DFT results

r2SCAN+rVV10 run on CsNpI6 [R-3m] finished: first-neighbor distance r(Np–I) = 2.95 Å, first-neighbor distance r(Cs–I) = 3.96 Å
r2SCAN run on K2In2GeO6 [C2/m] finished: first-neighbor distance r(Ge–O) = 1.93 Å, first-neighbor distance r(In–O) = 2.18 Å, first-neighbor distance r(K–O) = 2.69 Å
r2SCAN+rVV10 run on Al2PuBr8 [C2/c] finished: first-neighbor distance r(Al–Br) = 2.25 Å, first-neighbor distance r(Pu–Br) = 3.03 Å
r2SCAN run on PdAu [P2/m] finished: first-neighbor distance r(Pd–Au) = 2.81 Å
r2SCAN run on RbTcF6 [R-3m] finished: first-neighbor distance r(Tc–F) = 1.88 Å, first-neighbor distance r(Rb–F) = 2.94 Å
r2SCAN run on rutile IrO2 finished: first-neighbor distance r(Ir–O) = 1.96 Å
r2SCAN run on Ca(BF4)F [C2/c] finished: first-neighbor distance r(B–F) = 1.39 Å, first-neighbor distance r(Ca–F) = 2.14 Å
r2SCAN run on LaRh4As3 [P4/mmm] finished: first-neighbor distance r(Rh–As) = 2.43 Å, first-neighbor distance r(La–As) = 3.26 Å
r2SCAN+rVV10 run on ZnV2Te4 [I41/amd] finished: first-neighbor distance r(Zn–Te) = 2.61 Å, first-neighbor distance r(V–Te) = 2.76 Å
r2SCAN+rVV10 run on AuSeCl7 [P21/c] finished: first-neighbor distance r(Se–Cl) = 2.17 Å, first-neighbor distance r(Au–Cl) = 2.28 Å
r2SCAN+rVV10 run on MgCdTe2 [Pm] finished: first-neighbor distance r(Mg–Te) = 2.77 Å, first-neighbor distance r(Cd–Te) = 2.80 Å
r2SCAN run on La2BiNF [I-4m2] finished: first-neighbor distance r(La–F) = 2.41 Å, first-neighbor distance r(La–N) = 2.41 Å, first-neighbor distance r(La–Bi) = 3.70 Å